DFT results

* Pd5Cu in P4/mmm: EAM (force field) bulk modulus B0 180 GPa
* C6H10O6 in C2: r2SCAN+rVV10 bulk modulus B0 18 GPa
* Hf3ZrO8 in P-1: r2SCAN+rVV10 bulk modulus B0 187 GPa
* Y4Pd3Pt in Pm: r2SCAN bulk modulus B0 94 GPa
* ZnRuFeMo in No. 216: r2SCAN bulk modulus B0 202 GPa
* AlB4N5 in I-4: GFN1-xTB (tight binding) bulk modulus B0 298 GPa
* PdSc2Si3 in No. 69: r2SCAN bulk modulus B0 114 GPa
* Sc5ZrRh6 in Cmmm: r2SCAN bulk modulus B0 153 GPa
* Na5Cr3F14 in P21/c: r2SCAN+U bulk modulus B0 47 GPa
* AuBaSbTe3 in No. 11: r2SCAN+rVV10 bulk modulus B0 36 GPa
* Fe2P2O7 in No. 14: r2SCAN+U bulk modulus B0 104 GPa
* MnRhS4 in P21/c: r2SCAN bulk modulus B0 162 GPa
* Ga2Hf6O in No. 225: r2SCAN bulk modulus B0 136 GPa
* InPd6Ti in No. 123: PET-OMat-S (machine-learned potential) bulk modulus B0 154 GPa
* CoLuSi in No. 129: SevenNet-0 (machine-learned potential) bulk modulus B0 90 GPa
* B2CS in I-42d: r2SCAN bulk modulus B0 220 GPa